Computed values

Within GW (G0W0@r2SCAN), Y₄O₄S₃ in Amm2 (start: r²SCAN) is found to have a computed band-gap energy of 3.60 eV.
Within r2SCAN, URuB₄ in Cmmm is found to have a computed band-gap energy of 0.00 eV.
TiV2O6 in C2/m was studied in HSE06, where its computed band-gap energy equals 2.22 eV.
C6H3Cl2NO2 in P21/m was studied in GW (G0W0@r2SCAN), where its computed band-gap energy equals 5.15 eV.
Within GW (G0W0@r2SCAN), Al₁₀Si₂O₁₉ in Pm is found to have a computed band-gap energy of 7.56 eV.
Within r2SCAN+rVV10, Rb₂Cr₂SnSe₆ in C2/m is found to have a computed band-gap energy of 1.36 eV.
ordered PdS₀.₅Se₀.₅ in P-4m2 was studied in PBEsol+DMFT, where its computed band-gap energy equals 0.00 eV.
KNa2VO8 in I-42m was studied in DD-RSH-CAM, where its computed band-gap energy equals 6.07 eV.
In₂Al₅P₃As₄ in R3m (-4.5% uniaxial strain along [0001], other dimensions held) was studied in MGGAC, where its computed band-gap energy equals 1.88 eV.
Within r2SCAN+U, RbCuCrF₆ in C2 is found to have a computed band-gap energy of 1.10 eV.
Within HSE06, Ra2PaAmO6 in Fm-3m is found to have a computed band-gap energy of 3.11 eV.
Within MS-B86bl, Zr₃Ti₃GeSi₂ in P-62m is found to have a computed band-gap energy of 0.00 eV.
Cs₆RbOBr in P312 was studied in HSE06, where its computed band-gap energy equals 0.00 eV.
Within r2SCAN+rVV10, ordered MoPtSe₂.₅Te₁.₅ in Pm (on the lattice of Hf2Pt2Se5Te3) is found to have a computed band-gap energy of 0.00 eV.
Within HSE06, Sr₂Be₂O₃Te in P-6 is found to have a computed band-gap energy of 3.48 eV.
Hg2NbSbO6 in C2 was studied in HSE06, where its computed band-gap energy equals 3.15 eV.
Pd₄TlAs₃ in Imm2 was studied in r2SCAN, where its computed band-gap energy equals 0.00 eV.
Within HSE06, ZnSe3O9 in Cc is found to have a computed band-gap energy of 4.85 eV.
Within HSE06, BaMgSiS4 in P21/m is found to have a computed band-gap energy of 3.53 eV.
MgPt₃Cu₂ in Cmmm was studied in r2SCAN, where its computed band-gap energy equals 0.00 eV.
C₃H₃F₃LiNO₃S in P2₁/c was studied in HSE06, where its computed band-gap energy equals 8.14 eV.
Ba₆P₂NBr₃ in C2/m was studied in HSE06, where its computed band-gap energy equals 1.92 eV.
La₂Ni₄Sb₂CN in C2/m (+1.5% uniaxial strain along [010], other dimensions held) was studied in HSE06, where its computed band-gap energy equals 0.00 eV.
CaGe₂F₆ in C2/c was studied in HSE06, where its computed band-gap energy equals 5.42 eV.
K₂Pb₂Se₂S in C2/m was studied in r2SCAN+rVV10, where its computed band-gap energy equals 0.88 eV.
Within r2SCAN, TiCu2 in I4/mmm is found to have a computed band-gap energy of 0.00 eV.
Within HSE06, Hf3TiCN3 in P3m1 is found to have a computed band-gap energy of 0.00 eV.
Within MS2, ordered AlSb₀.₂₅P₀.₇₅ in Amm2 is found to have a computed band-gap energy of 0.72 eV.
Within PBE0, BaSr2CaS4 in Cmmm is found to have a computed band-gap energy of 3.97 eV.
Ni₂Ir in Pnma was studied in r2SCAN, where its computed band-gap energy equals 0.00 eV.
MgTaI₄ in R-3m was studied in PBEsol+SOC, where its computed band-gap energy equals 0.00 eV.
Within BEEF-vdW, Na₂SnZrSe₄ in P2/m is found to have a computed band-gap energy of 0.00 eV.